DFT results

BiNi2BP2O10 in P21/m | hybrid DFT (HSE06) | electronic part of the relative permittivity (εel) 3.45 | index of refraction (n) 1.86 | birefringence Δn 0.053 | normal-incidence reflectance below the band gap 0.090 | electronic contribution to the polarizability 18.5 Å³ per formula unit
AgTaO3 in P4/mbm | DFT (r2SCAN) (remark: has imaginary modes) | electronic part of the relative permittivity (εel) 5.99 | index of refraction (n) 2.45 | birefringence Δn 0.013 | normal-incidence reflectance below the band gap 0.176 | electronic contribution to the polarizability 9.06 Å³ per formula unit | maximum polar-mode LO frequency ωLO 789 cm⁻¹
Ba2GeS4 in Pnma | r²SCAN and r²SCAN+rVV10 | electronic part of the relative permittivity (εel) 4.93 | ε_ion 10.4 | index of refraction (n) 2.22 | birefringence Δn 0.108 | normal-incidence reflectance below the band gap 0.144 | electronic contribution to the polarizability 25.5 Å³ per formula unit
Hf2ZrNi4Sb4 in I-42m | DFT (r2SCAN) | electronic part of the relative permittivity (εel) 17.6 | ε_ion 3.70 | index of refraction (n) 4.19 | birefringence Δn 0.056 | normal-incidence reflectance below the band gap 0.378 | electronic contribution to the polarizability 44.2 Å³ per formula unit